Bi$_3$AsSe$_3$ in P2$_1$/m, No. 11 by r2SCAN → unit cell volume 433.0 Å³, number of atoms in the cell 14
KMg$_4$Bi$_3$ in R-3m, No. 166 by MACE-MPA-0 (machine-learned potential) → unit cell volume (hexagonal axes, Z = 3) 803.5 Å³, volume per atom 33.48 Å³
antiperovskite Co$_3$ZnC by SevenNet-0 (machine-learned potential) → unit cell volume 52.28 Å³, number of atoms in the cell 5, volume per atom 10.46 Å³
HfCu$_4$Zn$_4$ in I4/mmm, No. 139 by r2SCAN → unit cell volume 247.4 Å³, number of formula units Z 2, volume per atom 13.74 Å³
NiFe in R-3m by EAM (force field) → unit cell volume (hexagonal axes) 135.3 Å³, number of formula units Z 6, volume per atom 11.28 Å³
Y$_3$AuZn$_2$Al$_2$Ga in Amm2, No. 38 by MACE-MPA-0 (machine-learned potential) → unit cell volume (18 atoms) 371.9 Å³
CeUSb2 in R-3m by r2SCAN → unit cell volume (hexagonal axes, 12 atoms) 394.2 Å³
PbRe$_2$O$_6$ in R-3m, No. 166 by r2SCAN → unit cell volume (hexagonal axes, Z = 9) 1055 Å³
ZrSe$_2$ (zirconium diselenide) in Fd-3m, No. 227 by optB86b-vdW → unit cell volume 1227 Å³, number of atoms in the cell 48, volume per atom 25.57 Å³
RbMgSbCl$_6$ in P312, No. 149 by PBEsol → unit cell volume 280.9 Å³, number of atoms in the cell 9
AlSb (aluminum antimonide) in P6$_3$/mmc, No. 194 by LAK → unit cell volume 96.55 Å³, number of atoms in the cell 4
La$_3$Co$_2$Ga$_3$ in Cmcm, No. 63 by r2SCAN → unit cell volume 697.3 Å³, number of formula units Z 4
MgCdZn2Te3S in Cm by PBEsol → unit cell volume 449.7 Å³, number of atoms in the cell 16
RbScCdF$_6$ in P312, No. 149 by PBEsol → unit cell volume (9 atoms) 168.0 Å³, volume per atom 18.67 Å³
Tb(SO4)F·H2O in P21/c by r2SCAN → unit cell volume (Z = 4) 420.8 Å³
Cu$_3$FeS$_4$ in P-43m, No. 215 by r2SCAN → unit cell volume 151.2 Å³, number of atoms in the cell 8